DFT results

Within DFT-r2SCAN, NaRhC2O6 [R-3] is found to have an incompressibility of 78 GPa. AgPt3B [R-3m] was studied in DFT-r2SCAN, where its density of states at the Fermi level with spin-orbit coupling equals 0.39 per eV per atom. Within DFT-r2SCAN, BaB2TeO6 [R-3] is found to have an energy separation ΔE to the next valence band of 1.61 eV. Within r2SCAN with spin–orbit coupling, IrRuFeV [Pmmm] is found to have a Fe orbital moment for magnetization along the b axis of 0.055 Bohr magnetons. GaNiSc2 [P4/mmm] was studied in DFT-HSE06, where its volume equals 17.3 Å³/atom. Mg4Sr4Ba [I4/mmm] was studied in SevenNet-l3i5 (machine-learned potential) (remark: doubtful: it relaxed to a cell whose proportions differ from the given one's by over 8%), where its E_f equals -0.01 eV atom⁻¹. La5BaS6 [C2/m] was studied in r2SCAN+rVV10 (remark: metallic, and in good metals electrons carry most of the heat), where its B/G equals 1.93, its speed of sound (longitudinal) equals 4.99 km s⁻¹, its S-wave velocity V_S equals 2.76 km s⁻¹, its v_m equals 3.08 km s⁻¹, its θ_Debye equals 309 K and its lower limit of lattice thermal conductivity equals 0.66 W/m·K. ScSb(100)/ZrOS(100) was studied in r2SCAN+rVV10, where its minimum interfacial distance equals 2.06 angstrom and its interfacial dipole energy equals -0.44 eV. AlCoVLi [F-43m] was studied in DFT-r2SCAN, where its CBM effective mass equals 0.65 m₀. A Sn-for-In substitution (site 1 of 3) in In5TaTi6 [Cmmm] (20% Sn) was studied in DFT-r2SCAN, where its cell parameter a equals 4.221 angstrom, its cell length b equals 12.90 angstrom, its lattice constant c equals 8.290 angstrom, its mean dopant–neighbour distance over the 12 closest atoms equals 3.023 angstrom and its relative change in volume per atom equals 0.503 %. Al3Mg2 [R-3m] was studied in DFT-r2SCAN, where its unscreened plasma energy of the conduction electrons equals 8.94 eV, its minimum unscreened plasma energy over polarizations equals 8.79 eV, its lowest-energy plasmon equals 13.78 eV, its quasi-static Q_LSPR (−ε_1/ε_2) at 633 nm equals 2.0, its total solar absorptance of an opaque surface equals 10 % and its visible transmittance T_vis at a film thickness of 10 nm equals 12 %. A neutral vacancy on the Si sublattice in Ti5Si4 [Pnma] (site 4c at 0.04 0.25 0.39, Si-rich) was studied in DFT-r2SCAN, where its formation energy equals 3.02 eV.